Sc2InAlO6 in R3 by MACE-MPA-0+D3(BJ) (machine-learned potential) → volume of the conventional unit cell (hexagonal axes, 30 atoms) 335.3 Å³
orthorhombic RuIrCu₂Al₂ in Fmm2 by HSE06 → unit cell volume (Z = 4) 324.4 Å³